Calculated properties

We ran PBEsol on Nb4CoSi (P4/mcc) and found that its shear modulus is 106 GPa and its modulus of elasticity in tension is 270 GPa.
When SrLa2PtO5 (P4/mbm) is calculated with r2SCAN, the shear modulus is 30.8 GPa, the modulus of elasticity in tension is 85.1 GPa, the Poisson ratio is 0.38, the crystallographic density D$_x$ is 7.71 g/cc, the bulk modulus (K) is 119 GPa and the universal anisotropy index (5G_V/G$_R$ + K$_V$/K$_R$ − 6) is 3.2.
When La$_2$Pd$_3$AlSi$_4$ (P-4m2) is calculated with r2SCAN, the shear modulus is 54.1 GPa, the modulus of elasticity in tension is 141 GPa, the Poisson ratio is 0.31, the crystallographic density D$_x$ is 6.61 g/cc, the bulk modulus (K) is 121 GPa and the universal anisotropy index (5G_V/G$_R$ + K$_V$/K$_R$ − 6) is 0.33.
When CaY$_2$Pt$_3$ (P4/mmm) is calculated with r2SCAN, the shear modulus is 38.9 GPa, the modulus of elasticity in tension is 103 GPa, the Poisson ratio is 0.32, the crystallographic density D$_x$ is 10.5 g/cc, the bulk modulus (K) is 95.0 GPa and the universal anisotropy index (5G_V/G$_R$ + K$_V$/K$_R$ − 6) is 0.02.
When Ni8SiB2 (C2/m) is calculated with r2SCAN, the shear modulus is 49.9 GPa, the modulus of elasticity in tension is 140 GPa, the Poisson ratio is 0.40, the crystallographic density D$_x$ is 8.06 g/cc, the bulk modulus (K) is 238 GPa and the universal anisotropy index (5G_V/G$_R$ + K$_V$/K$_R$ − 6) is 13.
When C$_6$H$_{12}$MgO$_{14}$P$_2$ (P-1) is calculated with r2SCAN+rVV10, the shear modulus is 17.7 GPa, the modulus of elasticity in tension is 44.0 GPa, the Poisson ratio is 0.24, the crystallographic density D$_x$ is 2.08 g/cc, the bulk modulus (K) is 24.4 GPa and the universal anisotropy index (5G_V/G$_R$ + K$_V$/K$_R$ − 6) is 2.0.
When CsAmS$_2$ (R-3m) is calculated with r2SCAN+rVV10, the shear modulus is 23.6 GPa, the modulus of elasticity in tension is 59.7 GPa, the Poisson ratio is 0.26, the crystallographic density D$_x$ is 6.08 g/cc, the bulk modulus (K) is 42.1 GPa and the universal anisotropy index (5G_V/G$_R$ + K$_V$/K$_R$ − 6) is 0.73.
When Ba$_6$Nb$_5$S$_{17}$ (P1) is calculated with r2SCAN+rVV10, the shear modulus is 15.1 GPa, the modulus of elasticity in tension is 40.8 GPa, the Poisson ratio is 0.35, the crystallographic density D$_x$ is 4.43 g/cc, the bulk modulus (K) is 45.0 GPa and the universal anisotropy index (5G_V/G$_R$ + K$_V$/K$_R$ − 6) is 2.8.
We ran r2SCAN on ZrRhPtAu (Pmmm) and found that its shear modulus is 98.4 GPa, its modulus of elasticity in tension is 256 GPa, its Poisson ratio is 0.30, its crystallographic density D$_x$ is 14.9 g/cc, its bulk modulus (K) is 215 GPa and its universal anisotropy index (5G_V/G$_R$ + K$_V$/K$_R$ − 6) is 0.23.
We ran r2SCAN on AgIn(HPO4)2 (P21/c) and found that its shear modulus is 28.7 GPa, its modulus of elasticity in tension is 76.1 GPa, its Poisson ratio is 0.32, its crystallographic density D$_x$ is 4.29 g/cc, its bulk modulus (K) is 68.6 GPa and its universal anisotropy index (5G_V/G$_R$ + K$_V$/K$_R$ − 6) is 1.2.
When Ti$_{16}$O$_{31}$ (C2/m) is calculated with r2SCAN, the shear modulus is 55 GPa and the modulus of elasticity in tension is 149 GPa.
We ran r2SCAN on cubic NiP2 (Pa-3) and found that its shear modulus is 120 GPa and its modulus of elasticity in tension is 287 GPa.